DFT results

C6H12O2N2 (P-1)
functional: r2SCAN+rVV10 shifted to the HSE06 gap
refractive index at long wavelengths: 1.63
electronic permittivity: 2.66
refractive index at 589 nm: 1.65
birefringence at long wavelengths: 0.196
birefringence at 589 nm: 0.208
Abbe number: 58

reidite-type HfSiO4, +2.4% (110) biaxial strain
functional: MACE-MPA-0 (machine-learned potential)
energy relative to the unstrained cell: 12.92 meV/atom
mean in-plane stress, positive in tension: 8.370 GPa

AuInSe2 (R-3m)
functional: PET-OMat-S (machine-learned potential)
formation energy: -0.33 eV/atom

SrNiCuAl5 (Imm2)
functional: DFT (r2SCAN)
quadrupole coupling size (Ni): 4.37 MHz
highest NQR line (Ni): 2.51 MHz
field gradient Vzz (Cu): 0.54 ×10²¹ V/m²
field gradient's asymmetry (Cu): 0.52
quadrupole coupling size (Cu): 2.89 MHz
highest NQR line (Cu): 1.51 MHz